{"compound": "Cs4K3NaF8", "space_group": "No. 166", "method": "DFT (r2SCAN)", "energy above hull [meV/atom]": 57, "cohesive energy [eV/atom]": 3.68, "density [g/cm³]": 3.91}